Calculated properties

Task: estimate the r²SCAN result for WClF3 (space group Immm).
Answer: unit-cell volume (20 atoms) 349.8 Å³

Q: What does r2SCAN+rVV10 give for YGa3Br6 (space group #14)?
A: The unit-cell volume (Z = 2) is 616.6 Å³.

Q: What does PBEsol give for Li4VO4 (space group #82)?
A: The unit-cell volume (18 atoms) is 222.5 Å³.

Q: What does LAK give for zinc-blende GaSb (space group F-43m)?
A: The unit-cell volume (Z = 4) is 245.7 Å³ and the volume per atom is 30.71 Å³.

Task: estimate the r2SCAN+rVV10 result for thallium arsenic selenide (space group #160).
Answer: unit-cell volume (hexagonal axes, Z = 3) 604.0 Å³

Task: estimate the optPBE-vdW result for Zr4PdZn (space group #65).
Answer: unit-cell volume 246.3 Å³, number of atoms in the cell 12 and volume per atom 20.53 Å³

Q: What does BEEF-vdW give for potassium iodide (space group #225)?
A: The unit-cell volume (Z = 4) is 380.0 Å³.

Q: What does HSEsol give for BaRh3Ge2 (space group #191)?
A: The unit-cell volume (6 atoms) is 105.6 Å³ and the volume per atom is 17.60 Å³.

Q: What does Stillinger-Weber (force field) give for HgZnS2 (space group #160)?
A: The unit-cell volume (hexagonal axes) is 267.8 Å³ and the number of formula units Z is 3.

Task: estimate the r²SCAN result for Pb2BrCl3 (space group #115).
Answer: unit-cell volume 179.3 Å³, number of formula units Z 1 and volume per atom 29.89 Å³

Q: What does Stillinger-Weber (force field) give for ordered Cd0.5Hg0.5Te (space group #160)?
A: The unit-cell volume (hexagonal axes) is 406.1 Å³, the number of atoms in the cell is 12 and the volume per atom is 33.84 Å³.

Task: estimate the PBE result for MnPd (space group #194) (remark: not the ground state).
Answer: unit-cell volume 61.24 Å³ and number of formula units Z 2